DFT results

We ran r²SCAN+U on CoMnCrO4 (P4122) and found that its vibrational entropy (50 K) is 3.5 J/(mol K), its vibrational entropy (100 K) is 20.3 J/(mol K), its vibrational entropy (200 K) is 68.6 J/(mol K), its vibrational entropy (298 K) is 114.1 J/(mol K), its vibrational entropy (600 K) is 218.4 J/(mol K) and its vibrational entropy (1000 K) is 303.1 J/(mol K).
When Ca$_{2}$MgIn$_{5}$ (#139) is calculated with r²SCAN, the energy above hull is 85 meV/atom, the cohesive energy is 2.63 eV/atom, the states at Fermi level is 0.40 per eV per atom, the unenhanced Sommerfeld coefficient is 7.60 mJ/(mol K²) and the density is 5.57 g/cm³.
When amorphous Ge39P12Se27S22 is calculated with r²SCAN+rVV10 (remark: a learned potential made the glass), the vibrational entropy at 300 K is 4.20 k_B per atom and the zero-point energy is 34.5 meV/atom.
We ran PBEsol+DMFT on Hf6VSb2 (P-62m) (at 1.5 GPa) and found that its electronic heat capacity coefficient γ is 18.396 mJ/(mol K²).
When Hf2V3N5 (P-6m2) is calculated with PBEsol+DMFT, the electronic heat capacity coefficient γ is 11.65 mJ/(mol K²).
When amorphous Co$_{0.89}$B$_{0.11}$ is calculated with r²SCAN (remark: a learned potential made the glass; some cells are partly ordered), the vibrational entropy at 300 K is 3.28 k_B per atom and the zero-point energy is 42.8 meV/atom.
We ran PBEsol+DMFT on Mg2ScNi9 (R-3m) (+2% biaxial strain in the (0001) plane, other dimensions held) and found that its electronic heat capacity coefficient γ is 68.29 mJ/(mol K²).
We ran r²SCAN on Sr$_{4}$Ag$_{3}$Ge (#25) and found that its energy above hull is 59 meV/atom, its cohesive energy is 2.82 eV/atom, its states at Fermi level is 0.64 per eV per atom, its unenhanced Sommerfeld coefficient is 12.00 mJ/(mol K²) and its density is 4.97 g/cm³.
We ran r²SCAN on Y$_{2}$CuGa (#11) and found that its energy above hull is 29 meV/atom, its cohesive energy is 4.22 eV/atom, its states at Fermi level is 0.57 per eV per atom, its unenhanced Sommerfeld coefficient is 5.40 mJ/(mol K²) and its density is 5.66 g/cm³.
We ran r²SCAN+rVV10 on strontium trisulfide (SrS3) (#41) and found that its vibrational entropy (50 K) is 21.2 J/(mol K), its vibrational entropy (100 K) is 53.2 J/(mol K), its vibrational entropy (200 K) is 103.2 J/(mol K), its vibrational entropy (298 K) is 137.6 J/(mol K), its vibrational entropy (600 K) is 203.6 J/(mol K) and its vibrational entropy (1000 K) is 253.6 J/(mol K).
We ran r²SCAN on LaMnRuP$_{2}$ (#119) and found that its energy above hull is 70 meV/atom, its cohesive energy is 5.11 eV/atom, its states at Fermi level is 0.33 per eV per atom, its unenhanced Sommerfeld coefficient is 3.85 mJ/(mol K²) and its density is 6.70 g/cm³.
When Ti$_{3}$Te$_{2}$Se (#155) is calculated with PBEsol+DMFT, the electronic heat capacity coefficient γ is 3.372 mJ/(mol K²).
We ran PBEsol+DMFT on MnSi2 (I4/mmm) and found that its electronic heat capacity coefficient γ is 30.63 mJ/(mol K²).
When Y2IrCuGa4 (Amm2) is calculated with r²SCAN, the energy above hull is 4 meV/atom, the cohesive energy is 4.55 eV/atom, the states at Fermi level is 0.35 per eV per atom, the unenhanced Sommerfeld coefficient is 6.56 mJ/(mol K²), the density is 8.26 g/cm³ and the formation energy with spin-orbit coupling is -0.717 eV/atom.
We ran r²SCAN on Y$_{4}$IrPd$_{3}$ (#25) and found that its energy above hull is 15 meV/atom, its cohesive energy is 5.40 eV/atom, its states at Fermi level is 0.67 per eV per atom, its unenhanced Sommerfeld coefficient is 12.64 mJ/(mol K²), its density is 8.17 g/cm³ and its formation energy with spin-orbit coupling is -0.897 eV/atom.
We ran r²SCAN+U on cubic perovskite potassium nickel trifluoride (KNiF3) and found that its vibrational entropy (50 K) is 8.0 J/(mol K), its vibrational entropy (100 K) is 36.0 J/(mol K), its vibrational entropy (200 K) is 91.5 J/(mol K), its vibrational entropy (298 K) is 133.0 J/(mol K), its vibrational entropy (600 K) is 214.0 J/(mol K) and its vibrational entropy (1000 K) is 276.5 J/(mol K).